DFT results

| Crystal | Symmetry | Theory | Result |
|---|---|---|---|
| Sc4Bi2AsTe | P2/m | r2SCAN+rVV10 | Fermi-level DOS projected onto Te 5p orbitals (per eV per Te atom) 0.050 |
| Y4RhTe3 | P2/c | r2SCAN+rVV10 | Fermi-level DOS projected onto Y 4d orbitals (per eV per Y atom) 0.83; Fermi-level DOS projected onto Rh 4d orbitals (per eV per Rh atom) 0.14; Fermi-level DOS projected onto Te 5s orbitals (per eV per Te atom) 0.006; Fermi-level DOS projected onto Te 5p orbitals (per eV per Te atom) 0.084 |
| Y2AsS | R-3m, No. 166 | DFT-r2SCAN | Fermi-level DOS projected onto Y 4d orbitals (per eV per Y atom) 0.50; Fermi-level DOS projected onto As 4s orbitals (per eV per As atom) 0.003; Fermi-level DOS projected onto As 4p orbitals (per eV per As atom) 0.079; Fermi-level DOS projected onto S 3p orbitals (per eV per S atom) 0.062 |
| YbCuBi | P63/mmc | DFT-r2SCAN | Fermi-level DOS projected onto Yb 5d orbitals (per eV per Yb atom) 0.15; Fermi-level DOS projected onto Yb 4f orbitals (per eV per Yb atom) 0.41; Fermi-level DOS projected onto Cu 3d orbitals (per eV per Cu atom) 0.027; Fermi-level DOS projected onto Bi 6s orbitals (per eV per Bi atom) 0.008; Fermi-level DOS projected onto Bi 6p orbitals (per eV per Bi atom) 0.087 |
| Ga5Zn2Sr | Immm, No. 71 | DFT-r2SCAN | Fermi-level DOS projected onto Sr 4d orbitals (per eV per Sr atom) 0.18; Fermi-level DOS projected onto Zn 3d orbitals (per eV per Zn atom) 0.008; Fermi-level DOS projected onto Ga 4s orbitals (per eV per Ga atom) 0.073; Fermi-level DOS projected onto Ga 4p orbitals (per eV per Ga atom) 0.20 |
| GaPt5Sc | P4/mmm, No. 123 | DFT-r2SCAN | Fermi-level DOS projected onto Sc 3d orbitals (per eV per Sc atom) 0.30; Fermi-level DOS projected onto Pt 5d orbitals (per eV per Pt atom) 0.60; Fermi-level DOS projected onto Ga 4s orbitals (per eV per Ga atom) 0.058; Fermi-level DOS projected onto Ga 4p orbitals (per eV per Ga atom) 0.25 |
| Sn4Cu2Sr3 | C2/m, No. 12 | DFT-r2SCAN | Fermi-level DOS projected onto Sr 4d orbitals (per eV per Sr atom) 0.47; Fermi-level DOS projected onto Cu 3d orbitals (per eV per Cu atom) 0.14; Fermi-level DOS projected onto Sn 5s orbitals (per eV per Sn atom) 0.019; Fermi-level DOS projected onto Sn 5p orbitals (per eV per Sn atom) 0.52 |
| Ca2Pt3Si | R-3m | DFT-r2SCAN | Fermi-level DOS projected onto Ca 3d orbitals (per eV per Ca atom) 0.33; Fermi-level DOS projected onto Pt 5d orbitals (per eV per Pt atom) 0.23; Fermi-level DOS projected onto Si 3p orbitals (per eV per Si atom) 0.44 |